Simulation summary

ZnV2Ga4 [I4/mmm, no. 139]
functional: AM05
unit cell volume (Z = 2): 210.7 Å³
volume per atom: 15.05 Å³

pyrite-type PtP2 [Pa-3, no. 205]
functional: PBEsol
unit cell volume: 184.6 Å³
number of atoms in the cell: 12

Pd2PtB2 [C2, no. 5]
functional: PET-OMAD-S (machine-learned potential)
unit cell volume (20 atoms): 236.4 Å³

SbO(PO4) [C2/c, no. 15]
functional: HSE06
unit cell volume (28 atoms): 350.3 Å³

MgCdPbHgSe4 [I-4, no. 82]
functional: PBEsol
unit cell volume (Z = 2): 483.1 Å³

L12 TmPt3
functional: revPBE
unit cell volume: 69.44 Å³
number of atoms in the cell: 4

α-Ta5Si3
functional: PET-OMAD-S (machine-learned potential)
unit cell volume (Z = 4): 500.0 Å³

LiBaAs [P-6m2, no. 187]
functional: RPBE
unit cell volume: 86.49 Å³
number of atoms in the cell: 3

Ba5Te4Se [I4/m, no. 87]
functional: r2SCAN+rVV10
unit cell volume: 834.8 Å³
number of formula units Z: 2

MnCoFeNi5 [P4/mmm, no. 123]
functional: MEAM (force field)
unit cell volume (Z = 1): 90.30 Å³

Tl3BrI2 [P4/mmm]
functional: PET-OMAD-S (machine-learned potential)
unit cell volume (Z = 1): 200.8 Å³
volume per atom: 33.47 Å³

ordered Hf0.5Zr0.5S2 [I41/a, no. 88]
functional: PBEsol
unit cell volume (24 atoms): 480.9 Å³

Ba4SeS2Te [Pmmm, no. 47]
functional: HSE06
unit cell volume: 293.3 Å³
number of formula units Z: 1
volume per atom: 36.66 Å³

Zr6CoPd2 [P-62m, no. 189]
functional: r2SCAN
unit cell volume: 176.3 Å³
number of formula units Z: 1

ordered Hg0.5Zn0.5Se [R-3m, no. 166]
functional: PBEsol
unit cell volume (hexagonal axes, 12 atoms): 246.5 Å³

MoRuN2 [P3m1, no. 156]
functional: r2SCAN
unit cell volume: 81.41 Å³
number of atoms in the cell: 8

Bi2TeSe [R-3m]
functional: PBEsol
unit cell volume (hexagonal axes, 12 atoms): 352.9 Å³

BaSrHf3S8 [Cm]
functional: LDA
unit cell volume (26 atoms): 645.0 Å³

FePd2Ni [P2/m, no. 10]
functional: vdW-DF-C09
unit cell volume (Z = 1): 52.13 Å³

Cu4Si [Cmmm]
functional: r2SCAN
unit cell volume: 128.3 Å³
number of atoms in the cell: 10

Nd2Fe15Co2 [R-3m, no. 166]
functional: r2SCAN
unit cell volume (hexagonal axes, 57 atoms): 800.9 Å³
volume per atom: 14.05 Å³

V8C7 [P4332, no. 212]
functional: PBEsol
unit cell volume: 559.8 Å³
number of atoms in the cell: 60

InAuO [P-42m, no. 111]
functional: SevenNet-l3i5 (machine-learned potential)
unit cell volume (Z = 4): 236.6 Å³

Ba(BH4)Br [R3m, no. 160]
functional: r2SCAN+rVV10
unit cell volume (hexagonal axes, 21 atoms): 323.6 Å³

rock-salt GaAs
functional: RPBE
unit cell volume: 161.4 Å³
number of formula units Z: 4
volume per atom: 20.17 Å³

zinc-blende ZnS
functional: PBEsol
unit cell volume: 153.2 Å³
number of atoms in the cell: 8

Ca3Pt2Au2 [R3, no. 146]
functional: r2SCAN
unit cell volume (hexagonal axes): 912.2 Å³
number of atoms in the cell: 42

Sc2Mo4Al3C3 i-MAX phase
functional: r2SCAN
unit cell volume: 680.6 Å³
number of formula units Z: 4
volume per atom: 14.18 Å³

ZnNi3O4 [Pm-3m, no. 221]
functional: PBEsol
remark: not the ground state
unit cell volume (Z = 1): 71.52 Å³

Ba2SrH3O3Br3 [R3, no. 146]
functional: r2SCAN
unit cell volume (hexagonal axes): 763.8 Å³
number of atoms in the cell: 36

Zr3GeO [Cmcm, no. 63]
functional: r2SCAN
unit cell volume (20 atoms): 335.8 Å³

Ra2AcBiO6 [C2/m, no. 12]
functional: r2SCAN
unit cell volume (Z = 2): 365.6 Å³
volume per atom: 18.28 Å³